First-principles data

Calculations on a film of manganese antimonide (101̄0) on Si₂CN₄ (100) with r2SCAN+rVV10 (remark: this method failed a lab check: work of separation) yield a W_sep of 0.798 J m-2. Calculations on a film of PrHg (100) on Ba₂PdF₆ (100) with r2SCAN+rVV10 (remark: this method failed a lab check: work of separation) yield a W_sep of 4.89 J m-2. Calculations on Ga(010) on Sc2Si2O7(110) (thortveitite structure) with r2SCAN+rVV10 (remark: this method failed a lab check: a work of adhesion's change between two substrates) yield a W_sep of 0.51 J m-2, an adhesion energy W_ad (capped at twice the metal's surface energy) of 0.51 J m-2 and a contact angle of 128 °. With r2SCAN+rVV10, we obtain for a film of zirconium monosilicide (010) on FeCo (110) a W_sep of 3.86 J m-2, a closest atomic contact across the interface of 2.25 Å and a work function of ZrSi minus that of FeCo of -0.46 eV. Calculations on a film of gold (111) on rhodium (111) with r2SCAN+rVV10 yield a W_sep of 3.24 J m-2, a closest atomic contact across the interface of 2.60 Å and a work function of Au minus that of Rh of -0.103 eV. With r2SCAN+rVV10, we obtain for a film of tantalum dioxide (100) on cuprous chromite (112̄0) (remark: this method failed a lab check: work of separation) a W_sep of 1.97 J m-2. With r2SCAN+rVV10, we obtain for a film of magnesium (0001) on bismuth (0001) a W_sep of 0.603 J m-2, a closest atomic contact across the interface of 2.95 Å and a work function of Mg minus that of Bi of -0.247 eV. With r2SCAN+rVV10, we obtain for a film of Ta₃B₂ (110) on titanium disilicide (010) [Fddd] a W_sep of 4.00 J m-2, a closest atomic contact across the interface of 2.00 Å and a work function of Ta₃B₂ minus that of TiSi₂ of -0.486 eV. Calculations on a film of ditantalum nitride (0001) on scandium oxysulfide (0001) with r2SCAN+rVV10 (remark: this method failed a lab check: work of separation) yield a W_sep of 2.03 J m-2. Calculations on a film of strontium fluoride (110) on Si₂CN₄ (100) with r2SCAN+rVV10 yield a W_sep of 0.985 J m-2, a closest atomic contact across the interface of 1.64 Å and an interfacial dipole of -1.69 eV. Calculations on a film of gallium borate (101̄4) on titanium dioxide (100) [P4₂/mnm] with r2SCAN+rVV10 yield a W_sep of 0.866 J m-2, a closest atomic contact across the interface of 1.83 Å and an interfacial dipole of 0.178 eV. Calculations on F-43m AlAs(110) on Fd-3m Si(110) with r2SCAN+rVV10 yield a W_sep of 2.56 J m-2, a closest atomic contact across the interface of 2.37 Å and an interfacial dipole of -0.519 eV. Calculations on a film of tin monoxide (001) on hafnium disulfide (0001) with r2SCAN+rVV10 yield a W_sep of 0.259 J m-2, a closest atomic contact across the interface of 3.61 Å and an interfacial dipole of -1.24 eV. With r2SCAN+rVV10, we obtain for the iridium (001)/disilicon dinitride oxide (010) (sinoite type) interface (remark: this method failed its lab check) a W_sep of 2.78 J m-2, an adhesion energy W_ad (capped at twice the metal's surface energy) of 2.78 J m-2 and a contact angle of 103 °. Calculations on the Na₂Pt(OH)₆ homobilayer with r2SCAN+rVV10 yield a work of separation W_sep of 0.56 J m-2, a shear stiffness of 163.0 GPa/nm and a vertical gap between the layers' outermost atomic centres of 0.874 Å. Calculations on a film of molybdenum monocarbide (101̄0) on magnesium metagermanate (110) with r2SCAN+rVV10 (remark: this method failed a lab check: work of separation) yield a W_sep of 0.773 J m-2.